Calculated properties

formula  space group  method  remark  result
CaPt2GaPb  P4/nmm  GGA-PBEsol  -  unit cell volume (10 atoms) 206.6 Å³
half-Heusler HoNiSb  -  GGA-PBE  -  unit cell volume (Z = 4) 254.0 Å³; volume per atom 21.17 Å³
hexagonal VSi2  -  GGA-PBEsol  -  unit cell volume (9 atoms) 112.9 Å³
PbHgF8  P4/mbm  r²SCAN  -  unit cell volume 296.8 Å³; number of formula units Z 2
K2C4N4IBr  C2/m  GGA-PBEsol  -  unit cell volume 593.8 Å³; number of atoms in the cell 24; volume per atom 24.74 Å³
TiTaIr3Pt3  R-3m  GGA-PBEsol  -  unit cell volume (hexagonal axes) 352.8 Å³; number of formula units Z 3
ZrNbRu  I4mm  HSE  -  unit cell volume (Z = 2) 105.1 Å³; volume per atom 17.52 Å³
Cs3Ag3P2  R-3m  GGA-PBEsol  -  unit cell volume (hexagonal axes) 725.6 Å³; number of atoms in the cell 24
Nd2LuGa5O12  I4_1/acd  r²SCAN  -  unit cell volume (Z = 8) 1920 Å³
SrPbHf2Si6O18  P312  SevenNet-0 (machine-learned potential)  -  unit cell volume 392.8 Å³; number of formula units Z 1
MnGa2S4  I-4  GGA-PBE  -  unit cell volume 315.1 Å³; number of formula units Z 2; volume per atom 22.51 Å³
Hg8Zn3CoSe12  P1  r2SCAN+rVV10  -  unit cell volume 633.6 Å³; number of formula units Z 1
NbRu3  I4/mmm  PET-OMat-S (machine-learned potential)  -  unit cell volume 119.1 Å³; number of formula units Z 2
CaCoRuGe2  C2  r²SCAN  -  unit cell volume (30 atoms) 512.4 Å³
SnCu3O4  Pc  SevenNet-0 (machine-learned potential)  doubtful: it relaxed to a cell whose proportions differ from the given one's by over 8%  unit cell volume (16 atoms) 204.9 Å³
Ga2SSeTe  Cc  r²SCAN  -  unit cell volume (Z = 4) 539.9 Å³
In2PAs  P3m1  PBEsol+D3  -  unit cell volume 209.0 Å³; number of formula units Z 2; volume per atom 26.13 Å³
MgPb3Sn2Te6  P3m1  r²SCAN  -  unit cell volume 391.4 Å³; number of formula units Z 1
GeBi2Se2Te2  R3m  DFT-LDA  -  unit cell volume (hexagonal axes, Z = 3) 593.6 Å³
AuZn8  I4/mmm  GGA-PBEsol  -  unit cell volume 257.7 Å³; number of atoms in the cell 18
SbAs  P2_13  r²SCAN  -  unit cell volume 235.0 Å³; number of atoms in the cell 8
PrSbTe  P4/nmm  r2SCAN+rVV10  -  unit cell volume 181.9 Å³; number of formula units Z 2; volume per atom 30.32 Å³
KNa2NiSi3  Cmcm  r2SCAN+rVV10  -  unit cell volume (Z = 4) 643.2 Å³
Ge2Si  P3m1  rSCAN  -  unit cell volume 131.2 Å³; number of atoms in the cell 6
CrNb9  P4/mmm  SevenNet-l3i5 (machine-learned potential)  -  unit cell volume 177.0 Å³; number of formula units Z 1
SrFe2Sb2  P-3m1  r²SCAN  doubtful  unit cell volume 125.6 Å³; number of formula units Z 1
LiPd3Al  Cmcm  r²SCAN  -  unit cell volume (Z = 4) 273.0 Å³; volume per atom 13.65 Å³
Al2GaPAs2  Imm2  PET-OMat-S (machine-learned potential)  -  unit cell volume (Z = 2) 271.8 Å³; volume per atom 22.65 Å³
Cu2ZnSiS4  Fmm2  GGA-PBEsol  -  unit cell volume 565.4 Å³; number of atoms in the cell 32
Cs3Al2H3F6  P63/m  r2SCAN+rVV10  -  unit cell volume 695.0 Å³; number of formula units Z 2
K2TlI3  Immm  GGA-PBEsol  -  unit cell volume 507.4 Å³; number of formula units Z 2; volume per atom 42.29 Å³
Mn2ZrGe2  I4/mmm  r²SCAN  -  unit cell volume (10 atoms) 156.3 Å³; volume per atom 15.63 Å³